DFT results

r2SCAN predicts that monoclinic AuZn8Ga2 (C2/m, no. 12) has a g(EF) of 0.25 per eV per atom.
r2SCAN gives tetragonal Mg4Pd2Zn (P4/mmm, no. 123) a g(EF) of 0.30 per eV per atom.
r2SCAN predicts that tetragonal ZrZn7 (P4/mmm, no. 123) has a g(EF) of 0.28 per eV per atom.
r2SCAN predicts that orthorhombic NbV2Si6 (C222, no. 21) has a g(EF) of 0.50 per eV per atom.
r²SCAN+rVV10 gives Y4CoAt5 (C2/m) a g(EF) of 0.23 per eV per atom.
r2SCAN gives orthorhombic WPd6Pt (Amm2, no. 38) a g(EF) of 0.67 per eV per atom.
r2SCAN gives tetragonal SrScIn (P4/nmm, no. 129) a g(EF) of 0.13 per eV per atom.
r2SCAN gives ZrAsH (P-6m2) a g(EF) of 0.003 per eV per atom.
r2SCAN gives Y2Al3Si2 (C2/m) a g(EF) of 0.27 per eV per atom.
r2SCAN gives cubic YMgPd4 (F-43m, no. 216) a g(EF) of 0.41 per eV per atom.
r2SCAN gives orthorhombic Cr2TeSe2 (Immm, no. 71) a g(EF) of 0.30 per eV per atom.
r2SCAN predicts that orthorhombic MnPd3Au2 (Cmmm, no. 65) has a g(EF) of 0.26 per eV per atom.
r2SCAN predicts that rhombohedral CrMn4Co10Ga5 (R-3m, no. 166) has a g(EF) of 0.50 per eV per atom.
r2SCAN gives SrMgIn2 (Pnma) a g(EF) of 0.31 per eV per atom.
r2SCAN predicts that V6Mo (R-3) has a g(EF) of 1.34 per eV per atom.
r2SCAN gives tetragonal CoNiZn6 (I4/mmm, no. 139) a g(EF) of 0.29 per eV per atom.
r2SCAN predicts that monoclinic Ti2TaW2Mo4 (C2/m, no. 12) has a g(EF) of 0.71 per eV per atom.
r2SCAN predicts that Ca2AgIn (P4/mmm) has a g(EF) of 0.60 per eV per atom.
r2SCAN predicts that ZrCrMn (Imma) has a g(EF) of 0.86 per eV per atom.
r2SCAN gives orthorhombic NbAs (niobium monoarsenide) (Pnma, no. 62) a g(EF) of 0.36 per eV per atom.
r2SCAN gives orthorhombic LaMg6Sn6 (Immm, no. 71) a g(EF) of 0.34 per eV per atom.
r2SCAN gives hexagonal Nb4C2SbS (P-6m2, no. 187) a g(EF) of 0.45 per eV per atom.
r2SCAN gives Nb2Co3Pt2 (C2/m) a g(EF) of 0.65 per eV per atom.
r2SCAN gives tetragonal NbRh5Si (P4/mmm, no. 123) a g(EF) of 0.57 per eV per atom.